Simulation summary

Q: What does r²SCAN give for CdMg3O4 (P-4m2) (remark: doubtful)?
A: The volume of the conventional unit cell is 102.9 Å³ and the number of formula units Z is 1.

Task: estimate the CAM-B3LYP result for HgO₆Ti₂Zn (R3, #146).
Answer: cell volume (hexagonal axes) 337.9 Å³ and number of formula units Z 3

Task: estimate the HSE result for AsAu₂Na₄P (Amm2, #38).
Answer: cell volume V (16 atoms) 357.1 Å³

Q: What does r²SCAN give for BaO₁₃Ti₆ (P1̄, #2)?
A: The unit cell volume is 460.4 Å³ and the number of atoms in the cell is 40.

Task: estimate the r²SCAN result for Mo₃Si₄Ti₃ (Amm2, #38).
Answer: cell volume 291.8 Å³ and number of atoms in the cell 20

Q: What does WC give for AuNa₃Te₂ (R3̄c, #167)?
A: The unit cell volume (hexagonal axes, 36 atoms) is 1112 Å³.

Task: estimate the PBE+D3(BJ) result for Ge₂HfO₈Zr (Pmm2, #25).
Answer: unit cell volume 128.1 Å³ and number of atoms in the cell 12

Task: estimate the r²SCAN result for AlBa₂Mg (Imm2, #44).
Answer: unit cell volume 298.1 Å³, number of atoms in the cell 8 and volume per atom 37.26 Å³

Task: estimate the r2SCAN+rVV10 result for Al₂Cu₂S₃Se (C2, #5).
Answer: cell volume (16 atoms) 302.4 Å³

Task: estimate the MACE-MPA-0+D3(BJ) (machine-learned potential) result for BaGaH5 (P21).
Answer: unit-cell volume 192.6 Å³ and number of atoms in the cell 14

Q: What does r2SCAN+rVV10 give for O₂S (P4₂/mnm, #136)?
A: The unit-cell volume is 60.96 Å³ and the number of formula units Z is 2.

Task: estimate the PBE0 result for CsInTe₂ (C2/c, #15).
Answer: unit cell volume 2851 Å³ and number of formula units Z 16